Calculated properties

Within r2SCAN, the Si 2p XPS peak of AgLuSi in P-62m (reference: silicon, in space group 227) is found to have a Fermi-referenced EB of 98.41 eV, a XPS chemical shift of -0.38 eV, an initial-state CLS of 0.00 eV and a final-state contribution to the core-level shift of -0.38 eV.
Within HSE06, Li2CdSi in F-43m is found to have a calculated electronic band gap of 0.3 eV.
Within r2SCAN+U+rVV10, Sr3Pb3Cu3O8Cl in Pm is found to have a mean Sr Bader volume of 16.6 Å3, a mean Pb Bader volume of 22.5 Å3, a mean Cu Bader volume of 11.4 Å3, a mean O Bader volume of 13.3 Å3 and a mean Cl Bader volume of 29.2 Å3.
Al3Ru2Co in P4/mmm was studied in r2SCAN, where its interband part of Im ε(ω) at a photon energy of 0.5 eV equals 66, its interband part of Im ε(ω) at a photon energy of 0.75 eV equals 31, its interband part of Im ε(ω) at a photon energy of 1 eV equals 18, its interband part of Im ε(ω) at a photon energy of 1.25 eV equals 15, its interband part of Im ε(ω) at a photon energy of 1.5 eV equals 10 and its interband part of Im ε(ω) at a photon energy of 2 eV equals 9.9.
Electrons in Ba3Ta2S8 in P2/m was studied in r2SCAN + spin-orbit coupling (remark: The undoped crystal's own electrons and holes change the coefficient by 10 μV/K or more up to 10¹⁸ per cm³ at 900 K, and the second set's often at heavier doping and lower temperature too. Those values hang on the gap, and on giving electrons and holes the same relaxation time. r2SCAN usually makes a gap too narrow. HSE06 gives these bands a gap of 1.36 eV), where its Seebeck coefficient S at T = 900 K and doping concentration 1e+18 cm⁻³ equals -499 μV/K, its Seebeck coefficient S at T = 900 K and doping concentration 1e+19 cm⁻³ equals -362 μV/K, its Seebeck coefficient S at T = 900 K and doping concentration 1e+20 cm⁻³ equals -176 μV/K and its Seebeck coefficient S at T = 900 K and doping concentration 1e+21 cm⁻³ equals -29 μV/K.
PbGeP2 in I-42d was studied in PBEsol, where its formation energy per atom equals 0.1 eV atom⁻¹.
Sr3Se2Te in P-3m1 was studied in DD-RSH-CAM, where its calculated electronic band gap equals 3.0 eV.
Ga5Co2Ti4 in P2/m was studied in r2SCAN, where its bulk modulus B0 equals 128 GPa.
CoTa in Pnma was studied in r2SCAN, where its reflectance (λ = 450 nm) equals 54 %, its reflectance (λ = 550 nm) equals 57 %, its reflectance (λ = 633 nm) equals 56 % and its reflectance (λ = 650 nm) equals 56 %.
Fm-3m NbN(100) on P4/nmm BaHfN2(001) was studied in r2SCAN+rVV10 with HSE06 band edges (remark: this method failed a lab check: a barrier's change between two metals on one substrate), where its Schottky barrier Φn equals 1.48 eV and its Schottky barrier Φp equals 0.66 eV.
LiVO(PO4) in Pnma (at 300 K) was studied in r2SCAN+U, where its median phonon MFP for thermal transport equals 14 nm, its median group velocity of heat-carrying phonons equals 3.7 km/s and its median τph (heat carriers) equals 3.5 ps.
Within HSE06 + spin-orbit coupling, the InAs0.5625Sb0.4375/Zn0.5625Cd0.4375S0.0625Te0.9375 heterojunction, coherently strained to (110)-oriented InAs0.5625Sb0.4375 (remark: a layer has next to no gap) is found to have a VBO (InAs0.5625Sb0.4375 relative to Zn0.5625Cd0.4375S0.0625Te0.9375) of 0.493 eV, a calculated band gap Eg of InAs0.5625Sb0.4375 of 0.020 eV and a calculated band gap Eg of Zn0.5625Cd0.4375S0.0625Te0.9375 of 1.463 eV.